compound; symmetry; method; result
Ta2Cu; P21/m, no. 11; HSE06; volume of the unit cell (6 atoms) 96.78 Å³
Pb4GeCSn2; Pm; PBE; "conventional cell volume (Z = 1) 225.7 Å³; volume per atom 28.21 Å³"
ordered GeTe0.25S0.75; Pm-3m, no. 221; MACE-MPA-0 (machine-learned potential); volume of the conventional unit cell (8 atoms) 176.5 Å³
Ta3Co5B2; P4/mbm, no. 127; r2SCAN; "unit cell volume (Z = 2) 230.2 Å³; volume per atom 11.51 Å³"
Y3N; P63/mmc, no. 194; r2SCAN; "unit cell volume 192.4 Å³; number of formula units Z 2"
antifluorite K2PtCl6; Fm-3m; r2SCAN; unit cell volume (Z = 4) 936.3 Å³
SrYCuTe3; Pnma, no. 62; r²SCAN+rVV10; cell volume (24 atoms) 706.6 Å³
scandium aluminate; R3c, no. 161; MACE-MPA-0 (machine-learned potential); "volume of the conventional unit cell (hexagonal axes) 300.6 Å³; number of atoms in the cell 30"
Be7O6F2; Cm, no. 8; r2SCAN; "unit cell volume 226.8 Å³; number of formula units Z 2"
Fe3GaN; R-3m, no. 166; r2SCAN; volume of the unit cell (hexagonal axes, 15 atoms) 167.1 Å³
MgHf2ZrC2N2; I4/mmm; r2SCAN; "cell volume 191.8 Å³; number of atoms in the cell 16; volume per atom 11.99 Å³"
Tl2RhNp3O12; P1, no. 1; r2SCAN; "cell volume V 636.8 Å³; number of formula units Z 2"
L12 scandium trialuminide; -; PBE; "cell volume 69.22 Å³; number of atoms in the cell 4; volume per atom 17.30 Å³"
Ca7La2Os; P-3m1, no. 164; r2SCAN; "volume of the conventional unit cell 416.9 Å³; number of atoms in the cell 10"
GaAl2As3; I-4m2, no. 119; GFN1-xTB (tight binding); "unit cell volume 269.2 Å³; number of formula units Z 2"
gold; -; PBEsol; "cell volume V 67.81 Å³; number of atoms in the cell 4"
B2 WMo; -; PBEsol; "unit cell volume 30.96 Å³; number of formula units Z 1"
Ca4Sn2Se7S; Pm, no. 6; PBEsol; unit cell volume (14 atoms) 350.9 Å³
La2Pd4Ga3Sb; P-4m2, no. 115; r2SCAN; "conventional cell volume 204.6 Å³; number of formula units Z 1; volume per atom 20.46 Å³"
CuAu-ordered InAlAs2; P-4m2; HSE06; "unit cell volume 102.0 Å³; number of atoms in the cell 4"
Ag2Cu2InSn; I4mm, no. 107; r2SCAN; volume of the conventional unit cell (12 atoms) 217.5 Å³
Hf2GaC; R-3m, no. 166; r²SCAN+rVV10; "volume of the unit cell (hexagonal axes) 191.7 Å³; number of atoms in the cell 12"
Na2Gd7C4F7; R-3m, no. 166; PBE; "volume of the unit cell (hexagonal axes) 981.0 Å³; number of formula units Z 3"
BaLa2Ir; R-3m, no. 166; TM; "unit cell volume (hexagonal axes) 471.8 Å³; number of formula units Z 3"